First-principles data

TaV2 in Cmmm | DFT-PBEsol | volume of the unit cell (12 atoms): 175.3 Å³
CsRbPdBiAs in Amm2 | DFT-PBE | volume of the unit cell (Z = 4): 752.7 Å³ | volume per atom: 37.63 Å³
TeSe5 in C2 | PBE+D3(BJ) | cell volume: 610.8 Å³ | number of formula units Z: 4 | volume per atom: 25.45 Å³
SnGeS3Se in Ima2 | DFT-PBEsol | unit cell volume (24 atoms): 528.5 Å³
Ba3Sc2O6 in I4/mmm | DFT-r2SCAN | unit cell volume: 368.7 Å³ | number of formula units Z: 2
HfAg in P4/nmm | PET-OMAD-S (machine-learned potential) | unit cell volume: 75.32 Å³ | number of formula units Z: 2
TiRu4SiGe2 in Pmmm | DFT-PBEsol | volume of the conventional unit cell (Z = 1): 106.4 Å³ | volume per atom: 13.30 Å³
BAl2As3 in P3m1 | DFT-PBEsol | volume of the conventional unit cell: 118.9 Å³ | number of formula units Z: 1